{"formula": "Au2Ag2Ga", "sg": "P4/mbm", "case": "-1% strain applied along the [110] axis", "xc": "DFT-r2SCAN", "remark": "doubtful", "total energy per atom referenced to zero strain [meV/atom]": 0.378}